DFT results

Crystal	Symmetry	Case	Functional	Adsorption energy of whole NH3 in r2SCAN [eV]
MnCoGe	P63mc	(10-12) surface	r2SCAN	-0.85
ZrZn	Pm-3m	(100) surface	r2SCAN	-1.25